Simulation summary

| Formula | Symmetry | System | Theory | Remark | Result |
|---|---|---|---|---|---|
| Sn2BeMgP4 | I-4 | hole-type charge carriers | r²SCAN with spin–orbit coupling | - | largest ratio of power factor to scattering time at 300 K 14 ×10¹⁰ W/(m K² s); largest ratio of power factor to scattering time at 600 K 45 ×10¹⁰ W/(m K² s); largest ratio of power factor to scattering time at 900 K 79 ×10¹⁰ W/(m K² s) |
| RhAs2 | P21/c | conduction electrons | r²SCAN with spin–orbit coupling | The undoped crystal's own electrons and holes change the coefficient by 10 μV/K or more up to 10¹⁹ per cm³ at 600 K and up to 10²⁰ at 900 K, and the second set's often at heavier doping and lower temperature too. Those values, of which some even have their sign reversed, hang on the gap, and on giving electrons and holes the same relaxation time. r2SCAN usually makes a gap too narrow. HSE06 gives these bands a gap of 0.68 eV | largest ratio of power factor to scattering time at 300 K 41 ×10¹⁰ W/(m K² s); largest ratio of power factor to scattering time at 600 K 87 ×10¹⁰ W/(m K² s); largest ratio of power factor to scattering time at 900 K 110 ×10¹⁰ W/(m K² s) |
| BaY2Si2O7F2 | P-1 | electrons | r²SCAN with spin–orbit coupling | - | largest ratio of power factor to scattering time at 300 K 3.5 ×10¹⁰ W/(m K² s); largest ratio of power factor to scattering time at 600 K 8.0 ×10¹⁰ W/(m K² s); largest ratio of power factor to scattering time at 900 K 12 ×10¹⁰ W/(m K² s) |
| Dy2O2S | P-3m1 | conduction electrons | DFT-HSE06 | - | maximum power factor divided by relaxation time at 600 K with a Seebeck coefficient magnitude of at least 100 μV/K 22 ×10¹⁰ W/(m K² s) |
| Nb3SnS6 | P63/mcm | hole-type charge carriers | HSE06 with spin–orbit coupling | - | largest ratio of power factor to scattering time at 300 K 1.3 ×10¹⁰ W/(m K² s); largest ratio of power factor to scattering time at 600 K 5.4 ×10¹⁰ W/(m K² s); largest ratio of power factor to scattering time at 900 K 12 ×10¹⁰ W/(m K² s) |
| NdLi3Sb2 | P-3m1 | conduction electrons | r²SCAN with spin–orbit coupling | The undoped crystal's own electrons and holes change the coefficient by 10 μV/K or more up to 10²⁰ per cm³ at 300 K, up to 10²⁰ at 600 K and up to 10²⁰ at 900 K, and the second set's often at heavier doping and lower temperature too. Those values hang on the overlap, and on giving electrons and holes the same relaxation time. r2SCAN can close a real gap. In the DFT code and without spin-orbit coupling, HSE06 gives these bands a gap of 0.07 eV | maximum power factor divided by relaxation time at 600 K with a Seebeck coefficient magnitude of at least 100 μV/K 22 ×10¹⁰ W/(m K² s) |
| Cu2Bi2O2TeS | P4mm | hole-type charge carriers | r²SCAN with spin–orbit coupling | The undoped crystal's own electrons and holes change the coefficient by 10 μV/K or more up to 10²⁰ per cm³ at 300 K, up to 10²⁰ at 600 K and up to 10²¹ at 900 K, and the second set's often at heavier doping and lower temperature too. Those values hang on the gap, and on giving electrons and holes the same relaxation time. r2SCAN usually makes a gap too narrow. HSE06 gives these bands a gap of 0.27 eV | largest ratio of power factor to scattering time at 300 K 35 ×10¹⁰ W/(m K² s); largest ratio of power factor to scattering time at 600 K 53 ×10¹⁰ W/(m K² s); largest ratio of power factor to scattering time at 900 K 54 ×10¹⁰ W/(m K² s) |
| TaTiLaO6 | C2 | conduction electrons | r²SCAN with spin–orbit coupling | The electrons are so heavy that they may hop rather than move in bands, which the calculation assumes | largest ratio of power factor to scattering time at 300 K 7.1 ×10¹⁰ W/(m K² s); largest ratio of power factor to scattering time at 600 K 8.4 ×10¹⁰ W/(m K² s); largest ratio of power factor to scattering time at 900 K 7.8 ×10¹⁰ W/(m K² s) |